{"compound": "V6NiGa", "space_group": "#200", "method": "DFT-r2SCAN", "shear modulus [GPa]": 92.2, "Young modulus [GPa]": 239, "Poisson's ratio ν": 0.30, "D_calc [g cm⁻³]": 6.96, "modulus of hydrostatic compression [GPa]": 194, "universal anisotropy factor AU": 0.24}